Within r²SCAN+U, chromium metaphosphate (P2_1/c, No. 14) is found to have an average net Bader charge per Cr atom of 2.04 e, an average net Bader charge per P atom of 3.89 e and an average net Bader charge per O atom of -1.52 e.
Within r²SCAN+rVV10, Na2MgZr2Te6 (C2/m) is found to have an average net Bader charge per Na atom of 0.85 e, an average net Bader charge per Mg atom of 1.65 e, an average net Bader charge per Zr atom of 1.86 e and an average net Bader charge per Te atom of -1.18 e.
SrP8N14 (Cmcm, No. 63) was studied in DFT-r2SCAN, where its average net Bader charge per Sr atom equals 1.67 e, its average net Bader charge per P atom equals 3.66 e and its average net Bader charge per N atom equals -2.21 e.
Within DFT-r2SCAN, La2Ce3AcN6 (C2/m, No. 12) is found to have an average net Bader charge per La atom of 1.69 e, an average net Bader charge per Ce atom of 1.86 e, an average net Bader charge per Ac atom of 1.78 e and an average net Bader charge per N atom of -1.79 e.
LiSrRhH6 (F-43m, No. 216) was studied in DFT-r2SCAN, where its average net Bader charge per Li atom equals 0.92 e, its average net Bader charge per Sr atom equals 1.53 e, its average net Bader charge per Rh atom equals -0.01 e and its average net Bader charge per H atom equals -0.41 e.
CaGeS2 (Pmn2_1, No. 31) was studied in DFT-r2SCAN, where its average net Bader charge per Ca atom equals 1.51 e, its average net Bader charge per Ge atom equals 0.88 e and its average net Bader charge per S atom equals -1.19 e.
Within DFT-r2SCAN, Cu2ZnGeSe4 (I-4) is found to have an average net Bader charge per Cu atom of 0.43 e, an average net Bader charge per Zn atom of 0.81 e, an average net Bader charge per Ge atom of 0.97 e and an average net Bader charge per Se atom of -0.66 e.
Within DFT-r2SCAN, LaRhAl4Si2 (P4/mmm, No. 123) is found to have an average net Bader charge per La atom of 1.42 e, an average net Bader charge per Rh atom of -4.41 e, an average net Bader charge per Al atom of 1.72 e and an average net Bader charge per Si atom of -1.94 e.
Pd3Al2 (P6_3/mmc, No. 194) was studied in DFT-r2SCAN, where its average net Bader charge per Pd atom equals -1.16 e and its average net Bader charge per Al atom equals 1.74 e.
Na2BeSiS4 (I-4, No. 82) was studied in DFT-r2SCAN, where its average net Bader charge per Na atom equals 0.87 e, its average net Bader charge per Be atom equals 1.68 e, its average net Bader charge per Si atom equals 2.69 e and its average net Bader charge per S atom equals -1.53 e.
SrRuIrGe2 (I-4m2, No. 119) was studied in DFT-r2SCAN, where its average net Bader charge per Sr atom equals 1.41 e, its average net Bader charge per Ru atom equals -0.42 e, its average net Bader charge per Ir atom equals -0.97 e and its average net Bader charge per Ge atom equals -0.01 e.
Tb4N2Se3 (C2/m, No. 12) was studied in DFT-r2SCAN, where its average net Bader charge per Tb atom equals 1.90 e, its average net Bader charge per N atom equals -1.78 e and its average net Bader charge per Se atom equals -1.35 e.
LaMg2Au4Zn (R-3m, No. 166) was studied in DFT-r2SCAN, where its average net Bader charge per La atom equals 1.69 e, its average net Bader charge per Mg atom equals 1.58 e, its average net Bader charge per Au atom equals -1.33 e and its average net Bader charge per Zn atom equals 0.47 e.
MgIrPdSn (F-43m) was studied in DFT-r2SCAN, where its average net Bader charge per Mg atom equals 1.63 e, its average net Bader charge per Ir atom equals -1.57 e, its average net Bader charge per Pd atom equals -0.74 e and its average net Bader charge per Sn atom equals 0.68 e.
Zr4Ga3Ge (Pmm2) was studied in DFT-r2SCAN, where its average net Bader charge per Zr atom equals 1.35 e, its average net Bader charge per Ga atom equals -1.28 e and its average net Bader charge per Ge atom equals -1.55 e.
Cm2SiO4(CO3) (P-1, No. 2) was studied in DFT-r2SCAN, where its mean net atomic charge of curium from Bader analysis equals 2.24 e, its average net Bader charge per Si atom equals 3.30 e, its average net Bader charge per C atom equals 2.40 e and its average net Bader charge per O atom equals -1.45 e.